Computed values

ferroelectric orthorhombic HfO₂, F substitutional on O neighboring a Ti substitutional on Hf (FO–TiHf) by DFT (r2SCAN) -> E_rel (lowest found at r = 3.26 Å, q = +1, zero at the nearest pair) 0.19 eV, E_rel (lowest found at r = 3.52 Å, q = +1, zero at the nearest pair) 0.12 eV, E_rel (lowest found at r = 4.02 Å, q = +1, zero at the nearest pair) 0.17 eV, E_rel (lowest found at r = 4.34 Å, q = +1, zero at the nearest pair) 0.18 eV, E_rel (lowest found at r = 4.46 Å, q = +1, zero at the nearest pair) 0.19 eV, E_rel (lowest found at r = 4.75 Å, q = +1, zero at the nearest pair) 0.19 eV